Computed values

Q: What does DFT (r2SCAN) give for Mg2Cd5STe6 (Cm) (-2% uniaxial strain along [010])?
A: The distance from cadmium to the furthest atom in its first coordination sphere is 2.847 Å and the strain averaged over the two transverse directions is 0.667 %.